AgAu(CN)4 in P2/c was studied in r2SCAN shifted to the HSE06 gap, where its photon energy at which the direct absorption coefficient reaches 1 μm⁻¹ equals 4.21 eV, its calculated onset energy in excess of the band gap Eg equals 0.14 eV, its photon energy at which the direct absorption coefficient reaches 10 μm⁻¹ equals 4.31 eV, its α at 589 nm (direct transitions only) equals 0.00 per μm and its maximum theoretical PV efficiency for a 0.5-micrometer-thick absorber (direct absorption only) equals 0.0 %. Rb3PmTb2Se6 in C2/m, monoclinic was studied in r2SCAN+rVV10 shifted to the HSE06 gap (remark: 4f levels left out), where its photon energy at which the direct absorption coefficient reaches 1 μm⁻¹ equals 3.37 eV, its calculated onset energy in excess of the band gap Eg equals 0.70 eV, its photon energy at which the direct absorption coefficient reaches 10 μm⁻¹ equals 3.47 eV, its α at 589 nm (direct transitions only) equals 0.00 per μm and its maximum theoretical PV efficiency for a 0.5-micrometer-thick absorber (direct absorption only) equals 1.5 %. BaCa3Si10O6N12 in P1, triclinic was studied in r2SCAN shifted to the HSE06 gap, where its photon energy at which the direct absorption coefficient reaches 1 μm⁻¹ equals 6.16 eV, its calculated onset energy in excess of the band gap Eg equals 1.52 eV, its photon energy at which the direct absorption coefficient reaches 10 μm⁻¹ equals 6.73 eV, its α at 589 nm (direct transitions only) equals 0.00 per μm and its maximum theoretical PV efficiency for a 0.5-micrometer-thick absorber (direct absorption only) equals 0.0 %. NaPbInCl6 in P-31c, trigonal was studied in r2SCAN+rVV10 shifted to the HSE06 gap, where its photon energy at which the direct absorption coefficient reaches 1 μm⁻¹ equals 4.26 eV, its calculated onset energy in excess of the band gap Eg equals 0.20 eV, its photon energy at which the direct absorption coefficient reaches 10 μm⁻¹ equals 4.32 eV, its α at 589 nm (direct transitions only) equals 0.00 per μm and its maximum theoretical PV efficiency for a 0.5-micrometer-thick absorber (direct absorption only) equals 0.0 %. Rb3La2PuS6 in C2/m, monoclinic was studied in r2SCAN+rVV10 shifted to the HSE06 gap, where its photon energy at which the direct absorption coefficient reaches 1 μm⁻¹ equals 2.93 eV, its calculated onset energy in excess of the band gap Eg equals 0.30 eV, its photon energy at which the direct absorption coefficient reaches 10 μm⁻¹ equals 4.48 eV, its α at 589 nm (direct transitions only) equals 0.00 per μm and its maximum theoretical PV efficiency for a 0.5-micrometer-thick absorber (direct absorption only) equals 2.8 %. RaCr2(P2O7)2 in P-1, triclinic was studied in r2SCAN+U shifted to the HSE06 gap, where its photon energy at which the direct absorption coefficient reaches 1 μm⁻¹ equals 5.21 eV, its calculated onset energy in excess of the band gap Eg equals 0.03 eV, its photon energy at which the direct absorption coefficient reaches 10 μm⁻¹ equals 6.38 eV, its α at 589 nm (direct transitions only) equals 0.00 per μm and its maximum theoretical PV efficiency for a 0.5-micrometer-thick absorber (direct absorption only) equals 0.0 %. Within r2SCAN+U shifted to the HSE06 gap, CeMoBO6 in P2_1/c, monoclinic is found to have a photon energy at which the direct absorption coefficient reaches 1 μm⁻¹ of 3.08 eV, a calculated onset energy in excess of the band gap Eg of 0.03 eV, a photon energy at which the direct absorption coefficient reaches 10 μm⁻¹ of 5.96 eV, an α at 589 nm (direct transitions only) of 0.00 per μm and a maximum theoretical PV efficiency for a 0.5-micrometer-thick absorber (direct absorption only) of 3.1 %. RbSrZnCl5 in C2/c was studied in r2SCAN+rVV10 shifted to the HSE06 gap, where its photon energy at which the direct absorption coefficient reaches 1 μm⁻¹ equals 6.22 eV, its calculated onset energy in excess of the band gap Eg equals 0.06 eV, its photon energy at which the direct absorption coefficient reaches 10 μm⁻¹ equals 6.87 eV, its α at 589 nm (direct transitions only) equals 0.00 per μm and its maximum theoretical PV efficiency for a 0.5-micrometer-thick absorber (direct absorption only) equals 0.0 %. TaH6C2O2Br3 in P-1 was studied in r2SCAN+rVV10 shifted to the HSE06 gap, where its photon energy at which the direct absorption coefficient reaches 1 μm⁻¹ equals 3.63 eV, its calculated onset energy in excess of the band gap Eg equals 0.06 eV, its photon energy at which the direct absorption coefficient reaches 10 μm⁻¹ equals 3.66 eV, its α at 589 nm (direct transitions only) equals 0.00 per μm and its maximum theoretical PV efficiency for a 0.5-micrometer-thick absorber (direct absorption only) equals 0.8 %. Within r2SCAN+rVV10 shifted to the HSE06 gap, CeYH2I4 in P-6m2 is found to have a photon energy at which the direct absorption coefficient reaches 1 μm⁻¹ of 3.54 eV, a calculated onset energy in excess of the band gap Eg of 0.02 eV, a photon energy at which the direct absorption coefficient reaches 10 μm⁻¹ of 6.17 eV, an α at 589 nm (direct transitions only) of 0.00 per μm and a maximum theoretical PV efficiency for a 0.5-micrometer-thick absorber (direct absorption only) of 1.0 %. RbCuGa2Br8 in P-3, trigonal was studied in r2SCAN+rVV10 shifted to the HSE06 gap, where its photon energy at which the direct absorption coefficient reaches 1 μm⁻¹ equals 3.61 eV, its calculated onset energy in excess of the band gap Eg equals 0.49 eV, its photon energy at which the direct absorption coefficient reaches 10 μm⁻¹ equals 3.91 eV, its α at 589 nm (direct transitions only) equals 0.00 per μm and its maximum theoretical PV efficiency for a 0.5-micrometer-thick absorber (direct absorption only) equals 1.2 %. RbPaOBr4 in C2/m, monoclinic was studied in r2SCAN+rVV10 shifted to the HSE06 gap, where its photon energy at which the direct absorption coefficient reaches 1 μm⁻¹ equals 4.11 eV, its calculated onset energy in excess of the band gap Eg equals 0.36 eV, its photon energy at which the direct absorption coefficient reaches 10 μm⁻¹ equals 4.23 eV, its α at 589 nm (direct transitions only) equals 0.00 per μm and its maximum theoretical PV efficiency for a 0.5-micrometer-thick absorber (direct absorption only) equals 0.0 %. Within r2SCAN+U shifted to the HSE06 gap, NaLi2Mn(CO3)(PO4) in P-1, triclinic is found to have a photon energy at which the direct absorption coefficient reaches 1 μm⁻¹ of 6.13 eV, a calculated onset energy in excess of the band gap Eg of 0.79 eV, a photon energy at which the direct absorption coefficient reaches 10 μm⁻¹ of 7.24 eV, an α at 589 nm (direct transitions only) of 0.00 per μm and a maximum theoretical PV efficiency for a 0.5-micrometer-thick absorber (direct absorption only) of 0.0 %. C2H12FFeN6O8S2 in C2/c, monoclinic was studied in r2SCAN+rVV10 shifted to the HSE06 gap, where its photon energy at which the direct absorption coefficient reaches 1 μm⁻¹ equals 3.40 eV, its calculated onset energy in excess of the band gap Eg equals 0.13 eV, its photon energy at which the direct absorption coefficient reaches 10 μm⁻¹ equals 3.96 eV, its α at 589 nm (direct transitions only) equals 0.00 per μm and its maximum theoretical PV efficiency for a 0.5-micrometer-thick absorber (direct absorption only) equals 1.7 %. Within r2SCAN shifted to the HSE06 gap, YBiSn2O7 in Imma is found to have a photon energy at which the direct absorption coefficient reaches 1 μm⁻¹ of 4.63 eV, a calculated onset energy in excess of the band gap Eg of 0.44 eV, a photon energy at which the direct absorption coefficient reaches 10 μm⁻¹ of 4.86 eV, an α at 589 nm (direct transitions only) of 0.00 per μm and a maximum theoretical PV efficiency for a 0.5-micrometer-thick absorber (direct absorption only) of 0.0 %. Within r2SCAN shifted to the HSE06 gap, ZnSc2(SeO3)4 in Pc, monoclinic is found to have a photon energy at which the direct absorption coefficient reaches 1 μm⁻¹ of 5.69 eV, a calculated onset energy in excess of the band gap Eg of 0.03 eV, a photon energy at which the direct absorption coefficient reaches 10 μm⁻¹ of 6.03 eV, an α at 589 nm (direct transitions only) of 0.00 per μm and a maximum theoretical PV efficiency for a 0.5-micrometer-thick absorber (direct absorption only) of 0.0 %.